Simulation summary

With r2SCAN, we obtain for Ba<sub>3</sub>Sn<sub>5</sub> in #63 (remark: metallic, and in good metals electrons carry most of the heat) a bulk over shear modulus of 1.64, a longitudinal sound speed of 3.16 km/s, a transverse sound speed of 1.83 km/s, a mean sound speed of 2.03 km/s, a Debye temperature of 184 K and a minimum lattice thermal conductivity of 0.35 W/(m K).
With r²SCAN+D4, we obtain for La<sub>2</sub>Ag<sub>2</sub>O<sub>5</sub> in #12 (-4.5% biaxial strain parallel to (100), zero out-of-plane strain) a density of states within about 0.2 eV of the Fermi level of 0.249 states/eV per atom, an energy relative to the unstrained cell of 71.55 meV/atom and a mean in-plane stress, positive in tension of -18.82 GPa.
Calculations on ordered Rb<sub>0.5</sub>Na<sub>0.5</sub>AgCl<sub>2</sub> in #23 with r²SCAN+rVV10 yield a mean Bader basin volume (Rb) of 26.0 Å³, a mean Bader basin volume (Na) of 9.8 Å³, a mean Bader basin volume (Ag) of 22.6 Å³ and a mean Bader basin volume (Cl) of 31.7 Å³.
With r2SCAN, we obtain for Na<sub>2</sub>LiUSe<sub>4</sub> in #69 a net moment of 0.00 μB/atom.
With r2SCAN, we obtain for a neutral tin-site vacancy (site 2 of 2) in MgPbSn<sub>4</sub>Se<sub>6</sub> in #10 (24-atom cell, μ<sub>i</sub> = μ<sub>i</sub>(pure element)) a defect formation energy of 0.46 eV.
Calculations on YZnSn<sub>2</sub> in #129 with PBEsol + spin-orbit coupling yield a resistivity rise at 300 K of 0.34 % per K, a resistivity at 77 K of 6.9 μΩ cm, a resistivity of 8nm wire along best of three axes at 300 K of 47 μΩ cm, a current weighted mean free path at 300 K of 5.4 nm, a Drude lifetime at 300 K of 6.3 fs and an electronic thermal conductivity by Wiedemann Franz at 300 K of 23 W/(m K).
Calculations on RbKPbS<sub>2</sub> in #12 with r²SCAN+rVV10 yield an energy above hull of 92 meV/atom, a cohesive energy of 3.19 eV/atom, a density of 3.49 g/cm³ and a formation energy with spin-orbit coupling of -0.959 eV/atom.
Calculations on the junction between ZnS and Hg<sub>x</sub>Mg<sub>1−x</sub>S (x = 0.3125), strained to Zn<sub>0.3125</sub>Mg<sub>0.6875</sub>S (001) with HSE06 + spin-orbit coupling yield an electron barrier from the first layer into the second of -0.774 eV, a hole barrier from the first layer into the second of 0.218 eV, a calculated first layer's gap of 3.107 eV and a calculated second layer's gap of 2.551 eV.